First-principles data

formula, space group, theory, isochoric heat capacity (50 K) [J/(mol K)], isochoric heat capacity (100 K) [J/(mol K)], isochoric heat capacity (200 K) [J/(mol K)], isochoric heat capacity (298 K) [J/(mol K)], isochoric heat capacity (600 K) [J/(mol K)], isochoric heat capacity (1000 K) [J/(mol K)]
Ca6TeSe5, C2/m, r²SCAN+rVV10, 95, 205, 270, 286, 296, 298
LiCaGaN2, P21/c, r²SCAN, 8.5, 32.0, 73.0, 95.0, 116.0, 121.5